DFT (r2SCAN) run on tetragonal BaIr4Sn6 (space group I-42m) finished: field gradient Vzz (Ba) = 17.7 ×10²¹ V/m², field gradient's asymmetry (Ba) = 0.00, quadrupole coupling size (Ba) = 101 MHz, highest NQR line (Ba) = 50.5 MHz